Crystal & Method & Remark & Result \\
\hline
LaSc0.75In0.25O3/KTa0.25Nb0.75O3 on KTa0.25Nb0.75O3(001) & a dielectric-dependent hybrid+SOC & this method failed a lab check: barrier for electrons & electron barrier from the first layer into the second -3.416 eV \\
β-Al$_{0.75}$In$_{0.5}$Ga$_{0.75}$O$_3$/β-Al$_x$In$_{1-x}$GaO$_3$ (x = 0.75) interface on β-Ga$_2$O$_3$($\bar{2}$01) & a dielectric-dependent hybrid+SOC & - & electron barrier from the first layer into the second 0.326 eV; calculated first layer's gap 4.97 eV; calculated second layer's gap 5.53 eV \\